DFT results

Within r2SCAN, BaRh2Ga3 (Cmcm) is found to have a London magnetic penetration depth of the defect-free crystal (r2SCAN plus any SOC correction) of 70 nm, a clean-limit coherence length (r2SCAN, with any SOC correction) of 1903 nm, a r2SCAN λ⟨ω²⟩ with spin-orbit correction where applied of 92 meV² and a logarithmic average phonon frequency ω_log in r2SCAN, including any spin-orbit correction of 12.8 meV.